First-principles data

With r2SCAN+U, we obtain for NaFe(SO₄)₂ (sodium iron(III) sulfate) [#12] (300 K) a median group speed of heat-carrying modes in the direction of best heat conduction of 2.6 km s⁻¹.